Simulation summary

r²SCAN run on BaPt₄Si₄ (I4/m, #87) finished: states at Fermi level with spin-orbit coupling = 0.22 per eV per atom
r²SCAN run on Pd₆Pt₃Zn (P2₁/m, #11) finished: states at Fermi level with spin-orbit coupling = 1.26 per eV per atom